DFT results

1. Ba1 Cu2 Zn3 (P6/mmm, No. 191): r²SCAN unit cell volume (6 atoms) 111.2 Å³, volume per atom 18.53 Å³
2. Cu2 Ni1 Sc3 (Cmmm, No. 65): GGA-PBEsol unit cell volume 192.9 Å³, number of atoms in the cell 12
3. Al4 Co5 Fe1 (P4/mmm, No. 123): mBEEF unit cell volume 112.6 Å³, number of formula units Z 1
4. Cu1 In1 O8 W2 (P2, No. 3): GGA-PBE unit cell volume (12 atoms) 144.7 Å³
5. YAl (Pm-3m): r2SCAN+D3(BJ) unit cell volume 45.99 Å³, number of atoms in the cell 2
6. Cd1 Pb1 S3 Sn1 (P3m1, No. 156): vdW-DF2 unit cell volume 159.2 Å³, number of formula units Z 1
7. CuGaF4 (R-3m): SevenNet-l3i5 (machine-learned potential) unit cell volume (hexagonal axes) 203.0 Å³, number of atoms in the cell 18
8. 2H-CuScO2 (P63/mmc): GGA-PBE unit cell volume 104.8 Å³, number of atoms in the cell 8
9. B6 Nb2 Ti2 V1 (Cmmm, No. 65): r²SCAN unit cell volume (Z = 2) 222.4 Å³
10. O13 Ta6 (C2/m, No. 12): r²SCAN unit cell volume 510.0 Å³, number of formula units Z 2
11. Ge1 O8 Sn3 (Cmmm, No. 65): PET-OMAD-S (machine-learned potential) unit cell volume (24 atoms) 275.0 Å³
12. Cs1 H4 Pt1 Rb1 (I-4m2, No. 119): HSE06 unit cell volume 324.6 Å³, number of formula units Z 2
13. AsI3 (R-3): r2SCAN+rVV10 unit cell volume (hexagonal axes, Z = 6) 905.5 Å³
14. B1 Co1 Cr1 (Fmmm, No. 69): r²SCAN unit cell volume 213.6 Å³, number of atoms in the cell 24
15. Cs1 O6 Ti2 Y1 (P4/mmm, No. 123): GGA-PBE unit cell volume 124.8 Å³, number of atoms in the cell 10, volume per atom 12.48 Å³
16. Ta11Ru (Immm): r²SCAN unit cell volume (24 atoms) 421.8 Å³